DFT results

Compound, Space group, Functional, Remark, Result
Cu2AlGaBr8, C2, LDA, -, cell volume 626.3 Å³; number of atoms in the cell 24; volume per atom 26.10 Å³
Lu2 Mn1 O2 Se2, P-4m2, r2SCAN, -, volume of the conventional unit cell 127.5 Å³; number of formula units Z 1
Ca4 F4 Se1 Te1, Cmmm, optPBE-vdW, -, conventional cell volume (Z = 2) 380.8 Å³
Zr2GeSi3N8, R3m, PBEsol, -, volume of the unit cell (hexagonal axes) 436.2 Å³; number of formula units Z 3
Cr4 Mo1 Ta1 Ti2, Pmmm, PBEsol, -, unit cell volume 108.2 Å³; number of atoms in the cell 8
Ca2ZnO3, P-3m1, r2SCAN, -, unit cell volume 73.51 Å³; number of formula units Z 1
Ti2NbAl2, Pmn21, r2SCAN, -, volume of the conventional unit cell (20 atoms) 329.4 Å³
Al1 Cu1 Ni2, P4/mmm, EAM (force field), doubtful: it relaxed to a cell whose proportions differ from the given one's by over 8%, volume of the unit cell (Z = 1) 49.84 Å³
Pt2 Sc1 Zn1, P4/mmm, r2SCAN, -, volume of the conventional unit cell (Z = 1) 63.87 Å³
Ag1 Co1 Cu4, P4mm, EAM (force field), -, unit cell volume (Z = 1) 77.31 Å³; volume per atom 12.88 Å³
Ir3 Np2 Sc1, P63/mmc, r2SCAN, -, unit-cell volume 229.3 Å³; number of atoms in the cell 12
Hf1 O6 Pb2 Zr1, P4mm, PBEsol, -, cell volume V 285.1 Å³; number of formula units Z 2